## Fe<sub>2</sub>TaTe<sub>3</sub> (P2<sub>1</sub>/m, No. 11)
r2SCAN+rVV10 results
electronic DOS at the Fermi energy: 0.20 per eV per atom